DFT results

Formula & Symmetry & Case & Functional & Mean atomic volume [Å³ per atom] \\
\hline
Na5AgTe3 (sodium silver telluride) & Imm2 & - & PBEsol & 29.7 \\
O3-sodium cobalt oxide & - & (0001)-plane biaxial strain: +0.5% & PBEsol & 9.4 \\